First-principles data

[PBEsol+DMFT] tetragonal CrZn6 (I4/mmm), Au substituting for Zn (Au(Zn)) (site 1 of 2), 1 in 24: largest persistent d-electron local moment in the paramagnet = 1.935 Bohr magnetons, largest equal-time local magnetic moment of any d shell = 2.693 Bohr magnetons